Calculated properties

Crystal, Symmetry, Functional, Result
rocksalt cesium hydride, "Fm-3m, No. 225", DFT-PBE, unit cell volume (Z = 4) 266.4 Å³
AgSbF2Br2, "P4mm, No. 99", PBE+D3(BJ), cell volume V (6 atoms) 126.8 Å³
Cs2AuRhCl6, "Fm-3m, No. 225", PET-OMat-S (machine-learned potential), conventional cell volume (40 atoms) 1088 Å³; volume per atom 27.21 Å³
KZnAs, P63/mmc, DFT-PBEsol, unit cell volume (6 atoms) 155.5 Å³; volume per atom 25.91 Å³
Mg3Pd2Cu, "P4/mmm, No. 123", DFT-PBEsol, unit cell volume (Z = 1) 92.16 Å³
Ca3Pb, "Pm-3m, No. 221", DFT-PBEsol, volume of the unit cell (4 atoms) 124.6 Å³; volume per atom 31.14 Å³
Sr2AgAuSb2, "P-6m2, No. 187", PET-OMat-S (machine-learned potential), conventional cell volume 174.4 Å³; number of atoms in the cell 6
YAgS2, "Pnma, No. 62", DFT (r2SCAN), unit cell volume (Z = 4) 365.1 Å³
ilmenite-type MgGeO3, R-3, SevenNet-0 (machine-learned potential), conventional cell volume (hexagonal axes) 303.1 Å³; number of formula units Z 6
Rh2PtSnBi2, "P63/mmc, No. 194", r2SCAN+rVV10, unit-cell volume 247.8 Å³; number of atoms in the cell 12
SbSBr, Pnma, HSE06+D3, cell volume 302.8 Å³; number of formula units Z 4
Ni2GeSi, "Pmc21, No. 26", SevenNet-l3i5 (machine-learned potential), unit cell volume (8 atoms) 102.5 Å³
ScMn2Pd9, "P4/mmm, No. 123", DFT (r2SCAN), unit cell volume (Z = 1) 181.6 Å³
Hf2TiV3In2C2, Fmmm, hybrid DFT (HSE06), volume of the conventional unit cell (Z = 4) 605.7 Å³
Ca2Mg2As2O, "I4/mmm, No. 139", DFT (r2SCAN), unit cell volume 265.4 Å³; number of atoms in the cell 14
Si2GeC, "Pm, No. 6", PET-MAD-S 1.6 (machine-learned potential), cell volume 244.0 Å³; number of formula units Z 4